Simulation summary

Ga5P3Se3 [Pmm2, orthorhombic], absolute temperature 600 K by r2SCAN meta-GGA => median free path of the heat carriers 51 nm, median phonon group velocity (heat-carrying modes) 2.3 km/s, median lifetime of heat-carrying phonons 21 ps